Crystal; Symmetry; Case; Method; Remark; Result
Ca1 Sn1 Zn1; No. 186; -; DFT (r2SCAN); -; "CIE L* 85; CIELAB a* -7; CIELAB b* 2; metric chroma C*_ab 7"
amorphous B2O3-Al2O3 (molar ratio 58:42); -; -; r2SCAN+rVV10; a learned potential made the glass; "harmonic lattice specific heat C_V at 100 K 0.289 J/(g K); harmonic lattice specific heat C_V at 150 K 0.457 J/(g K); harmonic lattice specific heat C_V at 200 K 0.606 J/(g K); harmonic lattice specific heat C_V at 250 K 0.735 J/(g K); harmonic lattice specific heat C_V at 300 K 0.844 J/(g K); harmonic lattice specific heat C_V at 400 K 1.01 J/(g K)"
FeCoNiGa; F-43m; -; r2SCAN with spin–orbit coupling; -; spin magnetization 1.34 T
Ga1 Rh3 Zn2; No. 65; -; DFT (r2SCAN); -; "unscreened Drude plasma energy 6.32 eV; minimum Drude plasma frequency over polarization directions 6.24 eV; energy of the lowest-lying plasmon 19.14 eV; solar absorptivity of the opaque material 40 %; visible transmittance T_vis at a film thickness of 10 nm 28 %; energy width ΔE of the hyperbolic window 0.00 eV"
F5 K1 Rb5; No. 12; -; hybrid DFT (HSE06); -; calculated VBM–CBM gap 0.0 eV
Ca2TiPt3Si4; P-4m2; neutral Si vacancy (site 1 of 3), 40-atom cell; DFT (r2SCAN); -; "average displacement of first-nearest-neighbor atoms away from the defect site 0.030 Å; maximum host-atom displacement 0.079 Å"
Cs5 F4; No. 164; -; DFT (r2SCAN); -; calculated VBM–CBM gap 0.0 eV
Lu1 O4 Y1; No. 8; -; DFT (r2SCAN); -; "per-axis rms displacement of Lu atoms from equilibrium at 298 K 0.061 Å; per-axis rms displacement of Y atoms from equilibrium at 298 K 0.062 Å; per-axis rms displacement of O atoms from equilibrium at 298 K 0.074 Å"